Computed values

WTi3Mo2C6 (space group C2/m), (100) surface, 9.2 Å film by r2SCAN => work function Φ 3.92 eV
PtIn2 (space group Fm-3m), (111) surface by r2SCAN+rVV10 => work function Φ 4.27 eV
LaAu (space group Pnma), (101) surface by r2SCAN => work function Φ 2.39 eV
As23 Ir8 Si1(010) surface (space group #6) by r2SCAN => work function Φ 4.86 eV
Si1 Tc2 V1(103) surface (space group #123) by PBEsol => work function Φ 4.65 eV
MgSc2Au4In, (11-20) film, about 12 Å thick ({110} on the underlying cubic axes), with Sn for the outermost In by optPBE-vdW => work function Φ 4.16 eV
CrSi12As6 (space group R-3), (01-15) surface by r2SCAN => work function Φ 4.82 eV
Hf1 O4 W1(110) surface (space group #109), 9.6 Å thick film by PBEsol => work function Φ 4.38 eV
In7 Pt3(110) surface (space group #229), top layer Pt, then In by r2SCAN => work function Φ 4.37 eV
C1 In1 Mn3(110) surface (space group #221), top layer half a layer of Mn, then MnInC by r2SCAN => work function Φ 3.99 eV
LaNiAu2 (space group Cmcm), (001) surface, 11.2 Å film by r2SCAN+rVV10 => work function Φ 4.48 eV
Sr2Ag2Sn (space group C2/c), (001) surface, ending in half a plane of Sr over 2 Ag by r2SCAN => work function Φ 2.88 eV